Task: estimate the r2SCAN meta-GGA result for orthorhombic In2La [No. 74].
Answer: magnetic moment 0.13 μB/atom

Q: What does r2SCAN+rVV10 give for tetragonal In4SbS3 [No. 139]?
A: The density is 6.00 g/cm³, the energy above competing phases is 104 meV/atom, the cohesive energy is 3.30 eV/atom and the states at Fermi level is 0.35 per eV per atom.

Task: estimate the EAM (force field) result for tetragonal AlCuNi2 [No. 123] (remark: doubtful: it relaxed to a cell whose proportions differ from the given one's by over 8%).
Answer: lowest optical phonon at the zone centre (negative if imaginary) 155.4 cm⁻¹

Task: estimate the r2SCAN meta-GGA result for monoclinic CrAl2InS6 [No. 15] (at 300 K).
Answer: lattice thermal conductivity (a) 3.7 W/(m K), lattice thermal conductivity (b) 4.2 W/(m K) and lattice thermal conductivity (c) 5.2 W/(m K)

Task: estimate the r2SCAN meta-GGA result for CoNi3Rh2 [C2/m].
Answer: plasma frequency 5.11 eV, rms Fermi velocity 3.42 ×10⁵ m/s, resistivity times mean free path 7.98 ×10⁻¹⁶ Ω m², lowest plasma frequency 4.31 eV, highest plasma frequency 6.17 eV and resistivity times mean free path along best axis 5.59 ×10⁻¹⁶ Ω m²

Task: estimate the r2SCAN meta-GGA result for cubic Ru2Ca2O7 [No. 227].
Answer: largest atomic moment 1.37 μB, magnetisation 0.00 T and lead of parallel spins over the best other order -134 meV per magnetic atom

Task: estimate the r2SCAN + spin-orbit coupling result for conduction electrons in monoclinic ZnSiP [No. 12] (remark: The undoped crystal's own electrons and holes change the coefficient by 10 μV/K or more up to 10¹⁹ per cm³ at 300 K, up to 10¹⁹ at 600 K and up to 10²⁰ at 900 K, and the second set's often at heavier doping and lower temperature too. Those values hang on the overlap, and on giving electrons and holes the same relaxation time. r2SCAN can close a real gap. HSE06 gives these bands a gap of 0.37 eV).
Answer: Seebeck coefficient at 300 K (doping 1e+18 per cm³) -21 μV/K, Seebeck coefficient at 300 K (doping 1e+19 per cm³) -83 μV/K, Seebeck coefficient at 300 K (doping 1e+20 per cm³) -53 μV/K and Seebeck coefficient at 300 K (doping 1e+21 per cm³) -47 μV/K

Q: What does r2SCAN+rVV10 give for amorphous Ge22S63Te15 (remark: a learned potential made the glass)?
A: The density is 3.108 g/cm³, the Young's modulus is 13.514 GPa, the mean coordination is 2.467, the mean bond length is 2.282 Å and the formation energy is -0.153 eV/atom.